DFT results

HSE06 + spin-orbit coupling gives p-type carriers in monoclinic Pb2Ti3O8 [C2/m] a S (900 K, doping 1e+18 cm⁻³) of 604 μV K⁻¹, a S (900 K, doping 1e+19 cm⁻³) of 406 μV K⁻¹, a S (900 K, doping 1e+20 cm⁻³) of 217 μV K⁻¹ and a S (900 K, doping 1e+21 cm⁻³) of 77 μV K⁻¹. r²SCAN + spin-orbit coupling gives holes in AgCuZrTe3 [C2/m] (remark: The undoped crystal's own electrons and holes change the coefficient by 10 μV/K or more up to 10¹⁸ per cm³ at 300 K, up to 10¹⁹ at 600 K and up to 10²⁰ at 900 K, and the second set's often at heavier doping and lower temperature too. Those values hang on the gap, and on giving electrons and holes the same relaxation time. r2SCAN usually makes a gap too narrow. HSE06 gives these bands a gap of 0.54 eV) a S (900 K, doping 1e+18 cm⁻³) of 29 μV K⁻¹, a S (900 K, doping 1e+19 cm⁻³) of 70 μV K⁻¹, a S (900 K, doping 1e+20 cm⁻³) of 189 μV K⁻¹ and a S (900 K, doping 1e+21 cm⁻³) of 96 μV K⁻¹. r²SCAN + spin-orbit coupling gives holes in LiSrN [P42/mmc] (remark: The undoped crystal's own electrons and holes change the coefficient by 10 μV/K or more up to 10¹⁸ per cm³ at 600 K and up to 10¹⁹ at 900 K, and the second set's often at heavier doping and lower temperature too. Those values, of which some even have their sign reversed, hang on the gap, and on giving electrons and holes the same relaxation time. r2SCAN usually makes a gap too narrow. HSE06 gives these bands a gap of 1.14 eV) a S (900 K, doping 1e+18 cm⁻³) of -216 μV K⁻¹, a S (900 K, doping 1e+19 cm⁻³) of 363 μV K⁻¹, a S (900 K, doping 1e+20 cm⁻³) of 328 μV K⁻¹ and a S (900 K, doping 1e+21 cm⁻³) of 154 μV K⁻¹. r²SCAN + spin-orbit coupling gives p-type carriers in cubic MoSBr [F-43m] (remark: The undoped crystal's own electrons and holes change the coefficient by 10 μV/K or more up to 10¹⁸ per cm³ at 600 K and up to 10²⁰ at 900 K, and the second set's often at heavier doping and lower temperature too. Those values, of which some even have their sign reversed, hang on the gap, and on giving electrons and holes the same relaxation time. r2SCAN usually makes a gap too narrow. HSE06 gives these bands a gap of 1.72 eV; The holes are so heavy that they may hop rather than move in bands, which the calculation assumes) a S (900 K, doping 1e+18 cm⁻³) of -584 μV K⁻¹, a S (900 K, doping 1e+19 cm⁻³) of 42 μV K⁻¹, a S (900 K, doping 1e+20 cm⁻³) of 437 μV K⁻¹ and a S (900 K, doping 1e+21 cm⁻³) of 250 μV K⁻¹. HSE06 + spin-orbit coupling predicts that holes in NbCoSn [F-43m] has a S (900 K, doping 1e+18 cm⁻³) of 852 μV K⁻¹, a S (900 K, doping 1e+19 cm⁻³) of 674 μV K⁻¹, a S (900 K, doping 1e+20 cm⁻³) of 477 μV K⁻¹ and a S (900 K, doping 1e+21 cm⁻³) of 282 μV K⁻¹. HSE06 + spin-orbit coupling gives electron transport in orthorhombic Li2BaSi [Pmmn] a S (900 K, doping 1e+18 cm⁻³) of 15 μV K⁻¹, a S (900 K, doping 1e+19 cm⁻³) of 11 μV K⁻¹, a S (900 K, doping 1e+20 cm⁻³) of -26 μV K⁻¹ and a S (900 K, doping 1e+21 cm⁻³) of -63 μV K⁻¹. HSE06 + spin-orbit coupling gives electrons in Sr2Mg2As3 [C2/m] a S (900 K, doping 1e+18 cm⁻³) of -520 μV K⁻¹, a S (900 K, doping 1e+19 cm⁻³) of -413 μV K⁻¹, a S (900 K, doping 1e+20 cm⁻³) of -218 μV K⁻¹ and a S (900 K, doping 1e+21 cm⁻³) of -47 μV K⁻¹. r²SCAN + spin-orbit coupling predicts that electron transport in monoclinic NaScGe2O6 [C2/c] has a S (900 K, doping 1e+18 cm⁻³) of -548 μV K⁻¹, a S (900 K, doping 1e+19 cm⁻³) of -352 μV K⁻¹ and a S (900 K, doping 1e+20 cm⁻³) of -168 μV K⁻¹.